Computed values

Formula & Symmetry & Functional & Largest longitudinal e [C/m²] & Largest longitudinal d [pC/N] & Largest shear d [pC/N] & Size of hydrostatic d [pC/N] & Largest longitudinal g [mV m/N] & Largest thickness coupling k2 [%] \\
\hline
Cd$_2$Ge$_2$AsP$_3$ & C2, no. 5 & r2SCAN & 0.07 & 0.7 & 2.4 & 0.2 & 5.4 & 0.0 \\
K$_2$SrP$_4$O$_{12}$ & I$\bar{4}$, no. 82 & r2SCAN & 0.21 & 5.0 & 9.2 & 0.0 & 93.0 & 1.5 \\